Computed values

According to r²SCAN+U, BaCuF4 in I4/mcm, No. 140 has a net magnetization of 0.00 μ_B/atom.

According to r²SCAN with HSE06 band edges, a beryllium-on-germanium antisite (BeGe) in Ag2BeGeSe4 in I-4, No. 82 (growth conditions most conducive to defect formation) (remark: further charges may be stable) has a formation energy with the Fermi level at midgap of 0.96 eV.

According to r²SCAN with hybrid band edges, amorphous NbO1.82N0.45/GaN (remark: a learned potential made the glass; this method failed a lab check: barrier for electrons) has a barrier height for electrons going from GaN to NbO1.82N0.45 of 0.322 eV.

At the r²SCAN+U level, Sr2ErCu2GaO7 in Ima2, No. 46 shows a n(Er 5d) per atom summed over filled states of 1.2, an occupied Er 5d band center relative to the valence band maximum of -3.51 eV, a n(Cu 3d) per atom summed over filled states of 9.2, an occupied Cu 3d band center relative to the valence band maximum of -3.77 eV, a n(Ga 4s) per atom summed over filled states of 0.5 and an occupied Ga 4s band center relative to the valence band maximum of -5.62 eV.